Computed values

tetragonal ordered LaGa0.5Al0.5 (space group P4/mmm); r²SCAN; unit cell volume (4 atoms) 109.1 Å³; volume per atom 27.28 Å³
Y6In3O2 (space group I4/mmm); PBEsol; unit cell volume (22 atoms) 523.5 Å³; volume per atom 23.80 Å³
rhombohedral intermetallic Sc4Ag2CuAl (space group R-3m); PET-OMat-S (machine-learned potential); unit cell volume (hexagonal axes) 466.8 Å³; number of atoms in the cell 24; volume per atom 19.45 Å³
In3GaP3Sb (space group Pmm2); PBEsol; unit cell volume 206.8 Å³; number of atoms in the cell 8
cubic intermetallic ScMgRhPb (space group F-43m); r²SCAN; unit cell volume (Z = 4) 296.5 Å³; volume per atom 18.53 Å³
dhcp Co (space group P6_3/mmc); PET-OMat-S (machine-learned potential); unit cell volume 43.39 Å³; number of atoms in the cell 4
tetragonal copper iron bromide Cu2FeBr4 (space group I-42m); r2SCAN+U+rVV10; unit cell volume (14 atoms) 349.2 Å³
cubic hafnium telluride Hf3Te (space group Pm-3n); r²SCAN; unit cell volume (Z = 2) 170.8 Å³
orthorhombic intermetallic NbW2Al6 (space group C222); PBEsol; unit cell volume (18 atoms) 280.3 Å³
orthorhombic indium gallium oxide InGaO3 (space group Pcca); PBEsol; unit cell volume 243.3 Å³; number of atoms in the cell 20
tetragonal tantalum cobalt germanide TaCoGe (space group P4/nmm); r²SCAN; unit cell volume 83.76 Å³; number of formula units Z 2
tetragonal intermetallic PtFeCo3Ni3 (space group P4mm); PBEsol; unit cell volume 89.25 Å³; number of formula units Z 1; volume per atom 11.16 Å³
tetragonal rubidium potassium sodium telluride RbKNa2Te2 (space group P4mm); r2SCAN+rVV10; unit cell volume 212.9 Å³; number of atoms in the cell 6
tetragonal lanthanum molybdenum gallium carbide LaMo2Ga2C (space group P4/mmm); r²SCAN; unit cell volume (Z = 1) 103.7 Å³; volume per atom 17.28 Å³
orthorhombic intermetallic AuCuCd2Pb2 (space group F222); PBE; unit cell volume 555.0 Å³; number of atoms in the cell 24
trigonal strontium gallium tin hydride SrGaSnH (space group P3m1); r²SCAN; unit cell volume 88.44 Å³; number of formula units Z 1
Au2CuAlTe4 (space group Fmm2); PBEsol; unit cell volume 902.4 Å³; number of atoms in the cell 32
monoclinic Ca2(CN2)Te (space group C2/m); r²SCAN; unit cell volume 246.2 Å³; number of formula units Z 2
HgZn3S2Te2 (space group P3m1); Stillinger-Weber (force field); unit cell volume 201.0 Å³; number of formula units Z 1
trigonal Ba2SrTiSn2O9 (space group P-3m1); r2SCAN-L; unit cell volume (Z = 1) 202.4 Å³
rhombohedral cadmium mercury telluride CdHgTe2 (space group R3m); PET-OMat-S (machine-learned potential); unit cell volume (hexagonal axes) 440.4 Å³; number of formula units Z 3
trigonal ordered In0.75Ga0.25N (space group P3m1); r²SCAN; unit cell volume 116.7 Å³; number of atoms in the cell 8
V2Al3 (space group C2/m); optB86b-vdW; unit cell volume 144.4 Å³; number of atoms in the cell 10
orthorhombic SnCd3SSe3 (space group Fmm2); PBEsol; unit cell volume 722.9 Å³; number of atoms in the cell 32